First-principles data

| Compound | Space group | Case | Functional | Result |
|---|---|---|---|---|
| beta-HfNI | - | T = 300 K | r2SCAN+rVV10 | median phonon group velocity (heat-carrying modes, minimum-κ direction) 1.2 km/s; median relaxation time τ of the heat carriers in the most thermally resistive direction 98 ps |
| C₂H₈CaO₆P₂ | C2/c | - | r2SCAN+rVV10 | per-atom electron population of the occupied O(2p) states 5.1; band center ε_2p − E_VBM of occupied O states -2.43 eV |
| LiFe(AsO₄)(CO₃) | P1 | - | r2SCAN+U shifted to the HSE06 gap | zero-frequency electronic refractive index 2.01; electronic dielectric constant 4.05; real part of the complex refractive index at 589 nm 2.64; optical birefringence (λ → ∞) 0.579; refractive-index anisotropy at 589 nm 1.799; threshold energy for direct absorption of 1 per micrometer 1.47 eV |
| SrAg2SnSe2S2 | C2 | (001) surface, ending in half a plane of Sr over Se, Ag and SnS | r2SCAN+rVV10 | out-of-plane displacement of outer strontium atoms (positive away from the slab centre) -0.75 Å |
| YPtCu₄ | F4̄3m | - | r²SCAN | unscreened free-carrier plasma energy ħω_p 4.51 eV; lowest-energy plasmon 13.55 eV; plasmonic quality factor −ε1/ε2 at 633 nm 0.17; fraction of incident sunlight absorbed by an opaque specimen 39 %; T_vis of a 10 nm film 33 %; mean imaginary dielectric constant ε₂ due to interband transitions at wavelengths of 800 to 2500 nm 41 |
| NdNiB₅O₁₀ | P2₁/c | - | r2SCAN+U | electron density-of-states effective mass 15 mₑ; effective density of states in the conduction band at 300 K 1.5e+21 cm^-3; energy of the next same-spin conduction band above the lowest conduction band 0.00 eV; energy separation to the opposite-spin conduction band minimum 2.41 eV; hole effective mass mp* 10 mₑ; valence-band density-of-states effective mass 9.2 mₑ |
| LaCu₂GeSi | I4mm | - | r²SCAN | interband imaginary permittivity ε″ at 0.5 eV 11; interband imaginary permittivity ε″ at 0.75 eV 17; interband imaginary permittivity ε″ at 1 eV 18; interband imaginary permittivity ε″ at 1.25 eV 22; interband imaginary permittivity ε″ at 1.5 eV 19; interband imaginary permittivity ε″ at 2 eV 15 |
| CoNi₈Rh₄ | C2/m | - | r²SCAN | per-atom electron population of the occupied Co(3d) states 7.6; centroid of the occupied Co 3d PDOS (EF = 0) -3.07 eV; per-atom electron population of the occupied Ni(3d) states 8.7; centroid of the occupied Ni 3d PDOS (EF = 0) -2.29 eV; per-atom electron population of the occupied Rh(4d) states 8.3; centroid of the occupied Rh 4d PDOS (EF = 0) -3.15 eV |
| Sc₅Ir₄Sn | P4/mmm | - | r²SCAN | tin electric field gradient (Vzz) -18.0 ×10²¹ V/m²; ηQ(Sn) 0.00 |
| BiCd₂O₂(AsO₄) | Cmc2₁ | conduction electrons | r2SCAN + spin-orbit coupling | Seebeck coefficient α for a doping density of 1e+18/cm³ at 600 K -664 μV/K; Seebeck coefficient α for a doping density of 1e+19/cm³ at 600 K -465 μV/K; Seebeck coefficient α for a doping density of 1e+20/cm³ at 600 K -268 μV/K; Seebeck coefficient α for a doping density of 1e+21/cm³ at 600 K -78 μV/K |
| Sb3O4F | P21/c | at 600 K | r²SCAN | frequency below which phonons contribute 50% of κL in 100 nm grains 33 1/cm; frequency below which phonons contribute 90% of κL in 100 nm grains 257 1/cm |
| Rb₂Zn₂AsP | P6̄m2 | V_As defect, defect formation energy minimized over growth conditions | r2SCAN+rVV10 with HSE06 band edges | energy of formation for net charge +2 with the electron chemical potential at the VBM 1.92 eV; energy of formation for net charge +1 with the electron chemical potential at the VBM 1.52 eV; energy of formation for net charge -1 with the electron chemical potential at the VBM 3.24 eV; energy of formation for net charge -2 with the electron chemical potential at the VBM 4.50 eV |